1. MgVO$_3$ (Cmcm), (100)-plane biaxial strain: +1.6%: PBEsol lowest zone-centre optic mode frequency (negative when imaginary) 101.2 cm⁻¹
2. NaPuVF$_6$ (P$\bar{3}$1c): r2SCAN+U saturation magnetization 0.70 T
3. Ba$_2$GaBiAs (P2$_1$/m): r2SCAN+rVV10 EFG V$_{zz}$ (Ga) -7.56 ×10²¹ V/m², quadrupole asymmetry parameter for gallium 0.18, Ga quadrupolar coupling magnitude 31.3 MHz, frequency of the uppermost Ga NQR line 15.7 MHz, EFG V$_{zz}$ (Bi) 48.2 ×10²¹ V/m², quadrupole asymmetry parameter for bismuth 0.94
4. RuPt$_5$Pd$_4$(110) (P4/mmm), film thickness 3.9 Å: HSE12s work function φ 5.43 eV
5. La$_2$Pd$_3$Al$_5$ (Ibam): r2SCAN unscreened intraband plasma energy 2.56 eV, minimum Drude plasma frequency over polarization directions 2.07 eV, lowest plasmon frequency 13.23 eV, localized surface plasmon resonance quality factor −ε$_1$/ε$_2$ at 633 nm 0.16, total solar absorptance of an opaque surface 42 %, visible light transmission (VLT) through a 10 nm film 31 %
6. Pd$_7$Te (Fm$\bar{3}$m), Pt$_\text{Pd}$ defect (next to 10 Pd and 2 Te), 14.3% Pt doping: r2SCAN D(E) averaged from about 0.4 eV below to about 0.4 eV above E$_F$ 1.142 states/eV per atom
7. α-aluminum(III) oxide (R$\bar{3}$c), Hf$_\text{Al}$–Si$_\text{Al}$ complex: HSE06 (remark: Hf_Al–Si_Al(-4) can rearrange into a lower defect; some electrons of Hf_Al–Si_Al(-4) may be the host's own) μ$_{spin}$(q = -4) 0 μB
8. amorphous Zr52Ti21Pd19W8: r2SCAN (remark: a learned potential made the glass) ρ 7.786 g/cc, mean coordination number 12.467, average bond length 3.048 angstrom, energy of formation ΔE$_f$ -0.133 eV/atom
9. Ba$_2$Ca$_2$Au$_4$As$_3$P (Cm), at 2 gigapascals: PBEsol volume 22.8 Å³/atom
10. YGa0.75Lu0.25O3/PbTiO3 on YGa0.75Lu0.25O3(001): a dielectric-dependent hybrid+SOC valence band step from the second layer to the first layer -1.230 eV, calculated band gap of the first layer 6.165 eV, calculated band gap of the second layer 2.311 eV
11. CrIr2Zn2 (I4/mmm): r2SCAN avg. Bader charge (Cr) 1.11 e, avg. Bader charge (Ir) -0.94 e, avg. Bader charge (Zn) 0.38 e
12. CuHg$_2$InS$_4$(001) (I$\bar{4}$2m): r2SCAN VBM depth below vacuum 5.08 eV
13. HfZrAg (P4/nmm): r2SCAN E$_{form}$ -0.11 eV/atom
14. Y$_3$Pt$_4$Zn$_2$ (C2/m): r2SCAN L* 76, CIE a* 3, yellowness (b*) 2, chroma in the CIE L*a*b* colour space 4
15. elpasolite Cs$_2$KEuF$_6$: r2SCAN minimum europium–fluorine bond distance d$_{min}$ 2.22 angstrom, minimum potassium–fluorine bond distance d$_{min}$ 2.55 angstrom, minimum cesium–fluorine bond distance d$_{min}$ 3.37 angstrom
16. amorphous Co68Nb16Si16: r2SCAN (remark: a learned potential made the glass; this method failed its lab check) lattice thermal conductivity at 300 K 0.82 W/m-K
17. Ba$_2$TiS$_4$ (Pnma), Ti$_\text{i}$ defect: r2SCAN+rVV10 with HSE06 band edges (remark: From another starting structure this defect rearranged the whole cell, so a lower form exists, its energies are upper limits, and its levels may be wrong) number of unpaired spins in charge state +4 0.00, number of unpaired spins in charge state +3 1, number of unpaired spins in charge state -1 1
18. La$_2$Cu$_3$Ga$_4$Al (P$\bar{4}$m2): r2SCAN hyperbolic spectral bandwidth Δ(ħω) 0.00 eV, average interband ε₂ between 800 and 2500 nm 28
19. MgB$_{12}$C$_2$ (Imma), p-type transport: r2SCAN+SOC peak relaxation-time-normalized power factor at 300 K 23 ×10¹⁰ W/(m K² s), peak relaxation-time-normalized power factor at 600 K 56 ×10¹⁰ W/(m K² s), peak relaxation-time-normalized power factor at 900 K 81 ×10¹⁰ W/(m K² s)
20. Co$_4$Ga$_3$Ge (P4/mmm), at 10 gigapascals: PBEsol+DMFT largest long-lived d-shell local moment in the paramagnetic state 0.286 μB, maximum short-time (τ = 0) d-shell moment 1.353 μB, mass enhancement factor 1.519
21. MgTi2S4 (C2/m): r2SCAN Pugh's ductility index (B/G) 1.62, longitudinal wave velocity 6.45 km s⁻¹, S-wave velocity V$_S$ 3.75 km s⁻¹, Debye velocity 4.16 km s⁻¹, θ$_D$ 470 K, minimum lattice thermal conductivity 1.1 W/m-K
22. Y$_6$Sc$_2$CN (P4/mmm): LAK D(E) averaged from about 0.2 eV below to about 0.2 eV above E$_F$ 1.321 states/eV per atom
23. V$_3$FeGa$_2$ (Cmmm): r2SCAN Fermi-level DOS projected onto V 3d orbitals (per eV per V atom) 0.47, Fermi-level DOS projected onto Fe 3d orbitals (per eV per Fe atom) 0.79, Fermi-level DOS projected onto Ga 4s orbitals (per eV per Ga atom) 0.009, Fermi-level DOS projected onto Ga 4p orbitals (per eV per Ga atom) 0.089
24. V$_2$P$_5$O$_{16}$ (P2/c): HSE06 highest V on-site moment magnitude within atom-centered spheres 1.19 μB
25. LaY$_2$ZrO (P4/mmm): r2SCAN ρλ along the worst axis 17.9 ×10⁻¹⁶ Ω m², transport spin polarization -6 %
26. CrP$_2$Se$_6$ (R3): r2SCAN+rVV10 (remark: metallic, and in good metals electrons carry most of the heat) Pugh's ductility index (B/G) 1.82, longitudinal wave velocity 2.98 km s⁻¹, S-wave velocity V$_S$ 1.68 km s⁻¹, Debye velocity 1.87 km s⁻¹, θ$_D$ 192 K, minimum lattice thermal conductivity 0.42 W/m-K
27. Ba$_2$IrAu (P2$_1$/m): r2SCAN Fermi-level DOS projected onto Ba 5d orbitals (per eV per Ba atom) 0.67, Fermi-level DOS projected onto Ir 5d orbitals (per eV per Ir atom) 0.62, Fermi-level DOS projected onto Au 5d orbitals (per eV per Au atom) 0.031
28. BN(0001) (P6$_3$/mmc) covered by BaTiF$_6$(11$\bar{2}$0) (R$\bar{3}$m): r2SCAN+rVV10 work per unit area to separate the interface into two free surfaces 0.247 J/m2, minimum interfacial distance 2.77 angstrom, interface dipole (ID) 0.115 eV
29. NiZn$_3$ (Pm$\bar{3}$m): r2SCAN E$_{form}$ -0.16 eV/atom
30. Cs$_2$Rb$_2$BeSb$_2$ (R$\bar{3}$m): r2SCAN+rVV10 shifted to the HSE06 gap refractive index at 589 nm (E ⊥ c) 2.50, refractive index n$_c$ at 589 nm 3.17
31. Y3ScO6 (Cmc21), Zr on Y's site, site 8b at 0.2 0.39 0.05: r2SCAN with HSE06 band edges spectral width of the emission at T = 300 K (h⁺ capture, initial q = 0) 0.61 eV
32. RbAuSe (Pmma): r2SCAN+rVV10 EFG V$_{zz}$ (Rb) -2.31 ×10²¹ V/m², quadrupole asymmetry parameter for rubidium 0.22, Rb quadrupolar coupling magnitude 7.45 MHz, frequency of the uppermost Rb NQR line 3.76 MHz, EFG V$_{zz}$ (Se) -25.9 ×10²¹ V/m², quadrupole asymmetry parameter for selenium 0.50